Calculated properties

We ran r2SCAN with HSE06 band edges on a sulfur dopant on a phosphorus site (S_P) in ZnP4 [P4_12_12, no. 92] (at (0.01, 0.9, 0.13) on the 8b Wyckoff position) and found that its E_ZPL (hole capture, initial charge -1) is 0.98 eV, its relaxation energy for hole capture in charge state -1 is 0.36 eV, its ⟨ħω⟩ (h⁺ capture, initial q = -1) is 24 meV, its lower limit of the Huang-Rhys parameter for hole capture at q = -1 is 14.9, its classical hole capture barrier (q = -1) is 0.26 eV and its luminescence band maximum for radiative capture of a hole by the defect with charge -1 is 0.62 eV.
When Sc11Mg9Zn4 [Cmmm] is calculated with r2SCAN, the average volume per atom is 22 Å³/atom.